DFT results

formula & symmetry & system & method & result & experiment \\
\hline
W₃Si & Pm3̄n & at the lattice parameters of Cr₃Si & r2SCAN & density of states N(E) averaged over approximately E_F ± 0.2 eV 0.293 states/eV per atom & - \\
B2 MgAg & Pm3̄m & - & PBEsol & density of states N(E) averaged over approximately E_F ± 0.2 eV 0.280 states/eV per atom; Fermi velocity averaged over the Fermi surface 12.72 10⁵ m/s; Hill shear modulus 31.95 GPa; Hill-averaged Young's modulus 83.64 GPa; elastic stiffness coefficient c11 91.04 GPa; elastic stiffness coefficient c12 63.86 GPa & C11 = 84 GPa (B2, single crystal, 298 K), C12 = 59.3 GPa (beta', single crystal, 77 K) \\